Calculated properties

According to DFT-HSE06, Mg<sub>2</sub>RhAl<sub>3</sub> (space group R-3m) (at a pressure of 15 GPa) has a theoretical band gap of 0.0 eV.

At the DFT-r2SCAN level, Co<sub>3</sub>CuGa<sub>4</sub> (space group P4/mmm) shows a mean atomic volume of 12 Å³/atom.

According to rev-vdW-DF2, IrCoLuGe2 (space group #119) (+1.5% (001) biaxial strain) has a DOS within ~0.2 eV of E<sub>F</sub> of 0.536 states/eV per atom, an energy relative to the unstrained structure of 5.735 meV/atom and a mean in-plane stress (negative in compression) of 3.298 GPa.

According to r2SCAN+D3(BJ), C7H6FN3O4S2 (space group P1) (+1.2% biaxial strain in the (001) plane) (remark: doubtful) has a m<sub>h</sub>* (harmonic average over directions) of 6.503 m₀.

At the r2SCAN+U level, Al<sub>4</sub>VO<sub>7</sub> (space group Cmcm) (for T = 300 K) shows an upper cut-off frequency enclosing 50% of the integrated spectral thermal conductivity κ(ω) of 86 cm⁻¹ and an upper cut-off frequency enclosing 90% of the integrated spectral thermal conductivity κ(ω) of 280 cm⁻¹.

At the PBEsol+DMFT level, IrCo2RuSi4 (space group Pmmm) shows a largest persistent d-electron local moment in the paramagnet of 0.133 μB, a max. d-shell μ<sub>inst</sub> of 1.391 μB and an effective mass enhancement of 1.196.

At the DFT-r2SCAN level, ZnAl<sub>2</sub>O<sub>4</sub> spinel (-3% biaxial strain parallel to (110)) shows a density ρ of 4.804 g/cm³, an average distance from each atom to its closest neighbor of 1.882 Å, a minimum first-shell distance around Al of 1.871 Å, a maximum first-shell Al–neighbour separation r<sub>max</sub> of 1.911 Å and an ε<sub>⊥</sub> (normal to the (110) plane) of 2.190 %. Measurements on unstrained ZnAl2O4 (gahnite, Fd-3m) find a density of 4.55 g/cm³ (given as specific gravity).

At the DFT-r2SCAN level, Cu3(PO4)2 (space group P21/c) shows an electron effective mass m<sub>e</sub>* along the b direction of 8.5 m₀, an effective mass of electrons at an angle of 4° to [10−1] of 9.6 m₀ and an electron effective mass along [101] of 37 m₀.

At the DFT-r2SCAN level, HfNi2Ga5 (space group I4/mmm) shows a Ga 4p orbital occupancy per atom of 2.2 and a centroid of the occupied Ga 4p PDOS (E<sub>F</sub> = 0) of -4.42 eV.

At the MS2 level, SrInClBr<sub>2</sub> (space group P2<sub>1</sub>/m) (-2.4% biaxial strain parallel to (001)) shows a theoretical smallest valence-to-conduction band gap at the same k-point of 2.995 eV.

According to MACE-MPA-0+D3(BJ) (machine-learned potential), Al<sub>6</sub>As<sub>5</sub>Sb (space group Pm) has a Voigt–Reuss–Hill shear modulus of 32.78 GPa, a Young's modulus (Voigt–Reuss–Hill average) of 86.94 GPa, an isotropic Poisson ratio (VRH) of 0.326, an empirical-model Hv of 4.949 GPa, a longitudinal sound velocity v<sub>l</sub> (polycrystalline) of 5.732 km s⁻¹ and an isotropic aggregate V<sub>S</sub> of 2.911 km s⁻¹.

According to r2SCAN+rVV10, PdPt<sub>2</sub>NiS<sub>8</sub> (space group C2/m) (remark: doubtful: it includes the strain energy of another functional's geometry) has a formation energy of -0.4 eV per atom.

At the DFT-r2SCAN level, BaAl<sub>2</sub>P<sub>2</sub> (space group P2<sub>1</sub>/m) shows a modulus of rigidity (G) of 34.5 GPa, a Young's modulus E of 85.3 GPa, a transverse contraction ratio of 0.24, a density ρ of 3.47 g/cm³, a bulk modulus of elasticity of 53.5 GPa and a universal elastic anisotropy index of 0.91.

According to DFT-PBEsol, Ca5B3O9F (space group Cm) (at 8 GPa) has a lowest optical phonon frequency at Γ (imaginary shown as negative) of -33.40 cm⁻¹, an average ε<sub>∞</sub> of 3.062 and an orientationally averaged refractive index in the long-wavelength limit of 1.750.

At the DFT-r2SCAN level, Sr3Pd2Al (space group P21/c) shows a formation energy of -0.5 eV per atom.

According to DFT-r2SCAN, Zr<sub>6</sub>PtSb<sub>2</sub> (space group P-62m) has a dimensionless electron–phonon coupling (EPC) strength λ of 0.41, a share of the total EPC constant due to the three lowest-frequency phonon branches of 29 %, a T<sub>c</sub> of 0.31 K, a T<sub>c</sub> (anisotropic) of 0.36 K, a Tc (McMillan) of 0.35 K and a critical temperature T<sub>c</sub> estimated with the Allen–Dynes equation of 0.36 K.

At the mBJ level, TiGeO<sub>4</sub> (space group Cmmm) (at a pressure of 15 GPa) shows a theoretical smallest valence-to-conduction band gap at the same k-point of 2.613 eV.

According to r2SCAN+rVV10 with HSE06 band edges, the KErS<sub>2</sub>(0001) (R-3m)/BaS<sub>3</sub>(101) (P-42<sub>1</sub>m) heterointerface (remark: 4f levels left out) has a valence-band edge of KErS<sub>2</sub> above that of BaS<sub>3</sub> of -0.26 eV and a conduction-band edge of KErS<sub>2</sub> above that of BaS<sub>3</sub> of 0.49 eV.

According to r2SCAN+D3(BJ)-ATM, MgAl2Se4 (space group I-42m) has a mean atomic volume of 25 Å³/atom.

At the r2SCAN+rVV10 level, defect chalcopyrite HgIn<sub>2</sub>Te<sub>4</sub> (remark: without LO-TO splitting) shows an ω<sub>max</sub>(Γ) of 178 cm⁻¹.

At the DFT-r2SCAN level, Ca<sub>2</sub>NbO<sub>3</sub>N (space group Cmc2<sub>1</sub>) (for T = 300 K) shows a lattice thermal conductivity κ<sub>L</sub> of an individual 100 nm crystallite along the a axis of 4.1 W/mK, a b-axis κ<sub>ph</sub> within one 100 nm crystallite of 4.8 W/mK and a κ<sub>L</sub> along c in a single 100 nm grain of 6.0 W/mK.

At the DFT-r2SCAN level, PrHf<sub>2</sub>F<sub>11</sub> (space group Ibam) shows an ε<sub>inf</sub> of 2.28, a lowest optical phonon frequency of 27 cm⁻¹, a frequency of the highest optical mode at the Γ point (LO–TO splitting included) of 664 cm⁻¹, a greatest of the three principal refractive indices of 1.52 and a max. principal BEC of Hf of 5.35 e.

At the G₀W₀@r2SCAN level, cubic ScH<sub>3</sub> shows a hot-electron lifetime at 2 eV (G0W0) of 3.6 fs, an inelastic mean free path (IMFP) of 2 eV electrons from G₀W₀ of 1.7 nm, an inelastic mean free path (IMFP) of 5 eV electrons from G₀W₀ of 0.4 nm, a hot-hole lifetime at 2 eV (G0W0) of 18.2 fs and a G0W0 hole inelastic mean free path at 2 eV of 20.8 nm.

At the DFT-r2SCAN level, ErPtIn (space group P-62m) shows a B<sub>0</sub> of 115 GPa.

At the DFT-r2SCAN level, Ba<sub>3</sub>Pd<sub>4</sub>Sn<sub>2</sub> (space group C2/m) shows a bare plasma frequency ω<sub>pl</sub> of 2.62 eV, a √⟨v_F²⟩ of 3.68 ×10⁵ m/s, a product of electrical resistivity ρ and carrier mean free path λ of 28.5 ×10⁻¹⁶ Ω m², a lowest Drude plasma frequency of 1.74 eV, a maximum Drude plasma frequency of 3.24 eV and a product of resistivity and electron mean free path along the most favourable axis of 19.1 ×10⁻¹⁶ Ω m².

At the DFT-HSE06 level, Sr12Ti8O27 (space group P-1) shows a maximum absolute local magnetic moment on Ti (atomic-sphere integration) of 0.53 μB.

According to DFT-r2SCAN, GaAlB2N4 (space group Pm) (+3% biaxial strain in the (010) plane, other dimensions held) has an energy relative to the unstrained structure of 31.61 meV/atom and a mean in-plane stress (negative in compression) of 19.70 GPa.

According to DFT-PBEsol, Ge<sub>3</sub>Sn (space group R-3m) (remark: metallic, and in good metals electrons carry most of the heat; the lattice part leaves out scattering by electrons, so may be too high) has a lowest optical phonon frequency at Γ (imaginary shown as negative) of 36.63 cm⁻¹, a κ<sub>l</sub>,avg (300 K) of 18.11 W/mK, a lattice thermal conductivity perpendicular to the c axis at 300 K of 19.81 W/mK, a lattice thermal conductivity κ<sub>L</sub> along c at 300 K of 14.72 W/mK and an isotopically pure lattice thermal conductivity κ<sub>pure</sub> at 300 K, averaged over x, y and z of 19.54 W/mK.

At the r2SCAN+rVV10 shifted to the HSE06 gap level, C<sub>8</sub>H<sub>12</sub>ClN<sub>3</sub>O<sub>3</sub>S (space group P2<sub>1</sub>) shows a long-wavelength refractive index of 1.75, an ε<sub>inf</sub> of 3.07, a 589 nm refractive index of 1.79, a long-wavelength birefringence of 0.220, a birefringence at 589 nm of 0.255 and an Abbe value of 27.

At the DFT-r2SCAN level, the (0001) surface of BaNb10SiO19 (space group P63) (ending in half a plane of Ba over 3 O) shows a mean surface excess energy per unit area of 1.38 J m⁻², a height of occupied surface states above the valence-band maximum (VBM) of 0.19 eV, an energy of the lowest unoccupied surface state below the CBM of 0.18 eV and a mean tensile surface stress averaged over in-plane directions of -0.1 N/m.

According to r2SCAN+rVV10, InGaP<sub>2</sub>(100) (P-4m2) [zincblende (110)] with a SiO<sub>2</sub>(100) (I-42d) overlayer has a smallest cross-interface atomic separation of 1.83 Å.

According to DFT-HSE06, Al<sub>2</sub>V<sub>4</sub>O<sub>9</sub> (space group C2/c) has a theoretical band gap of 2.3 eV.